Crystal & System & Method & Remark & (1+/3+) defect level above the top of the valence band [eV] \\
\hline
monoclinic HfO2 & S at the O position complexed with interstitial N & DFT-r2SCAN & S_O–N_i(+3) can rearrange into a lower defect; S_O–N_i(+1) can rearrange into a lower defect; S_O–N_i can rearrange into a lower defect; a level of S_O–N_i may be missing & 1.06 \\